Q: What does DFT (r2SCAN) give for CoFe2V (F-43m)?
A: The ρ is 7.81 g/cm³, the energy above the convex hull of competing phases is 70 meV/atom, the crystal binding energy relative to isolated atoms is 4.78 eV per atom and the total density of states (TDOS) at E_F is 0.55 per eV per atom.

Task: estimate the DFT (r2SCAN) result for PdCdF4 (P21/c).
Answer: ρ 6.16 g/cm³, energy above the convex hull of competing phases 21 meV/atom and crystal binding energy relative to isolated atoms 3.38 eV per atom

Q: What does DFT (PBEsol) give for AlScN2 (R3m)?
A: The ρ is 3.366 g/cm³, the average nearest-neighbor distance ⟨d_NN⟩ is 1.948 angstrom, the a-axis length is 3.249 angstrom, the c-axis lattice parameter is 16.18 angstrom and the Al-site bond length averaged over the 4 nearest neighbours is 1.950 angstrom.

Task: estimate the DFT (r2SCAN) result for NiFe3Ca2As4 (Ibam).
Answer: ρ 5.56 g/cm³, energy above the convex hull of competing phases 11 meV/atom, crystal binding energy relative to isolated atoms 4.04 eV per atom and total density of states (TDOS) at E_F 0.21 per eV per atom

Q: What does r2SCAN+rVV10 give for VO2(OH) (Cc)?
A: The ρ is 3.48 g/cm³, the energy above the convex hull of competing phases is 29 meV/atom and the crystal binding energy relative to isolated atoms is 5.21 eV per atom.

Q: What does DFT (r2SCAN) give for Ni4CuO5 (I4/m)?
A: The ρ is 6.90 g/cm³, the energy above the convex hull of competing phases is 44 meV/atom and the crystal binding energy relative to isolated atoms is 4.71 eV per atom.

Q: What does DFT (r2SCAN) give for Heusler SnCaLi2?
A: The ρ is 3.46 g/cm³, the energy above the convex hull of competing phases is -53 meV/atom, the crystal binding energy relative to isolated atoms is 2.70 eV per atom and the total density of states (TDOS) at E_F is 0.02 per eV per atom.

Q: What does r2SCAN+rVV10 give for TiSe3 (P21/m)?
A: The ρ is 5.44 g/cm³, the energy above the convex hull of competing phases is 11 meV/atom and the crystal binding energy relative to isolated atoms is 4.22 eV per atom.